Computed values

At the r2SCAN level, CrSb2O2Se3 (space group I4/mmm) shows a density of states at the Fermi level with spin-orbit coupling of 0.48 per eV per atom.
According to r2SCAN+rVV10, AmI3 (space group Cmcm, #63) has a density of states at the Fermi level with spin-orbit coupling of 1.25 per eV per atom.